DFT results

SnAl (P63/mmc) by MACE-MPA-0 (machine-learned potential) => conventional cell volume 115.9 Å³, number of formula units Z 2
BaN₃Ru (Cmcm) by DFT-PBEsol => cell volume V (20 atoms) 313.3 Å³
CuSiY (P6₃/mmc) by DFT (r2SCAN) => volume of the unit cell (6 atoms) 111.6 Å³
CaF₈Li₂U (I4̄) by r2SCAN+U => cell volume (24 atoms) 299.0 Å³, volume per atom 12.46 Å³
GaNi₅P (P4/mmm) by PET-OMAD-S (machine-learned potential) => unit cell volume 78.34 Å³, number of formula units Z 1, volume per atom 11.19 Å³
PdPt₅ (P2/m) by PET-OMat-S (machine-learned potential) => unit-cell volume 93.23 Å³, number of formula units Z 1
As₂Ga₄Se₃Si₂Te (P3m1) by optB88-vdW => volume of the conventional unit cell 307.2 Å³, number of formula units Z 1, volume per atom 25.60 Å³
15R-CSi by r2SCAN+D3(BJ) => conventional cell volume (hexagonal axes) 306.6 Å³, number of atoms in the cell 30, volume per atom 10.22 Å³